First-principles data

r2SCAN+rVV10 gives the calcium–strontium anti-site defect pair in orthorhombic SrCaZnBi₂ (Cmc2₁) (charge: 0) a site-exchange energy for two neighboring atoms of 0.43 eV. r2SCAN+U predicts that the barium–lanthanum anti-site defect pair in A-site-ordered perovskite BaLaCo₂O₆ (charge: 0) has a site-exchange energy for two neighboring atoms of 0.56 eV. DFT (r2SCAN) predicts that Ir and Si on each other's sites in Ca3Ir4Si4 (I-43m) (charge: 0) has a site-exchange energy for two neighboring atoms of 2.91 eV. DFT (r2SCAN) gives the hafnium–niobium anti-site defect pair in cubic Hf₃NbO (Pm3̄m) (charge: 0) a site-exchange energy for two neighboring atoms of 0.59 eV. r2SCAN+rVV10 predicts that the oxygen–selenium anti-site defect pair in monoclinic diselenium pentoxide (P2₁/c) (charge: 0) (remark: ends as another defect, in which an exchanged atom lies far from the site that it was given) has a site-exchange energy for two neighboring atoms of 3.43 eV. DFT (r2SCAN) predicts that Ru and Sb on each other's sites in RuSb (Pnma) (charge: 0) has a site-exchange energy for two neighboring atoms of 2.63 eV. DFT (r2SCAN) predicts that the copper–platinum anti-site defect pair in triclinic CuPtF₆ (P1̄) (charge: 0) has a site-exchange energy for two neighboring atoms of 1.78 eV. r2SCAN+U predicts that the nickel–antimony anti-site defect pair in cubic Ni₃Sb₄O₆F₆ (I4̄3m) (charge: 0) has a site-exchange energy for two neighboring atoms of 2.94 eV. DFT (r2SCAN) predicts that the cadmium–lead anti-site defect pair in monoclinic Pb₂CdTeO₆ (C2/c) (charge: 0) has a site-exchange energy for two neighboring atoms of 0.80 eV. DFT (r2SCAN) gives the magnesium–tin anti-site defect pair in tetragonal MgSnP₂ (I4̄2d) (charge: 0) a site-exchange energy for two neighboring atoms of 0.94 eV. r2SCAN+rVV10 gives the cobalt–scandium anti-site defect pair in rhombohedral CoSc₇Br₁₂ (R3̄) (charge: 0) (remark: ends as another defect, in which an exchanged atom lies far from the site that it was given) a site-exchange energy for two neighboring atoms of 6.14 eV. DFT (r2SCAN) gives the magnesium–sodium anti-site defect pair in perovskite sodium magnesium hydride (charge: 0) a site-exchange energy for two neighboring atoms of 1.08 eV. DFT (r2SCAN) predicts that F and O on each other's sites in Y(SeO4)F (C2/m) (charge: 0) has a site-exchange energy for two neighboring atoms of 3.58 eV. DFT (r2SCAN) predicts that the indium–palladium anti-site defect pair in tetragonal Tm₂Pd₂In (P4/mbm) (charge: 0) has a site-exchange energy for two neighboring atoms of 1.57 eV. DFT (r2SCAN) gives the oxygen–sulfur anti-site defect pair in cubic Zn₄OS₃ (P4̄3m) (charge: 0) a site-exchange energy for two neighboring atoms of -0.30 eV. DFT (r2SCAN) gives the silver–tin anti-site defect pair in tetragonal BaAg₂Sn₂ (I4/mmm) (charge: 0) a site-exchange energy for two neighboring atoms of 0.54 eV. DFT (r2SCAN) predicts that the gallium–tellurium anti-site defect pair in trigonal BiGaTeO₆ (P312) (charge: 0) has a site-exchange energy for two neighboring atoms of 1.92 eV. DFT (r2SCAN) gives the barium–calcium anti-site defect pair in rhombohedral Ba₂CaB₆O₁₂ (R3̄) (charge: 0) a site-exchange energy for two neighboring atoms of 1.48 eV. DFT (r2SCAN) predicts that the niobium–silicon anti-site defect pair in C40 niobium disilicide (P6₂22) (charge: 0) has a site-exchange energy for two neighboring atoms of 4.74 eV. r2SCAN+rVV10 predicts that the sulfur–tin anti-site defect pair in orthorhombic tin monosulfide (Cmcm) (charge: 0) (remark: ends as another defect, in which an exchanged atom lies far from the site that it was given) has a site-exchange energy for two neighboring atoms of 2.67 eV. r2SCAN+rVV10 gives the tin–tellurium anti-site defect pair in cubic AuSnTe (P2₁3) (charge: 0) a site-exchange energy for two neighboring atoms of 0.62 eV. r2SCAN+U predicts that the barium–nickel anti-site defect pair in rhombohedral BaNi₂(PO₄)₂ (R3̄) (charge: 0) (remark: ends as another defect, in which an exchanged atom lies far from the site that it was given) has a site-exchange energy for two neighboring atoms of 6.76 eV. DFT (r2SCAN) gives Cu and Si on each other's sites in ZrCuSi (Pnma) (charge: 0) a site-exchange energy for two neighboring atoms of 1.25 eV. DFT (r2SCAN) gives Ba and Si on each other's sites in BaSi4O9 (P321) (charge: 0) (remark: ends as another defect, in which an exchanged atom lies far from the site that it was given) a site-exchange energy for two neighboring atoms of 7.14 eV.